Compound & Space group & System & Method & Result \\
\hline
Li$_{2}$ReF$_{6}$ & P4$_{2}$/mnm & - & r²SCAN & calculated electronic band gap 2.53 eV \\
Ti3Te & Cmcm & - & r²SCAN & average volume per atom 18.5 Å^3/atom \\
Hf3Zr5N8 & R-3m & (0001) surface, ending in half a plane of Zr over 4 N & r²SCAN & surface energy γ̄ (mean of top and bottom surfaces) 2.88 J/m²; mean surface stress (f$_{xx}$ + f$_{yy}$)/2 (tension positive) 1.1 N/m \\
Sc$_{2}$Hf$_{2}$Sn$_{2}$N & I4/mmm & - & r²SCAN & calculated electronic band gap 0.00 eV \\